Calculations on Si2O5H2 [Ccc2] with r2SCAN yield an electronic permittivity by r2SCAN of 2.21. With r2SCAN+rVV10, we obtain for Hf7O8N4 [P-1] a formation energy of -3.12 eV/atom.